Simulation summary

Formula	Space group	Method	Magnetic moment [μB/formula unit]
Ta3Re	Fm-3m	PBEsol	0.00